CuAl2-type Ta2Ni (I4/mcm) / PBEsol / cell volume 183.0 Å³ / number of formula units Z 4
AlBV (Cmcm) / PBE / conventional cell volume 132.1 Å³ / number of atoms in the cell 12
K4Na2SbBi (P-6m2) / PBEsol / volume of the conventional unit cell (8 atoms) 300.3 Å³ / volume per atom 37.54 Å³
Ir<sub>3</sub>Pt (Cmmm) / LDA / unit cell volume 113.5 Å³ / number of formula units Z 2 / volume per atom 14.19 Å³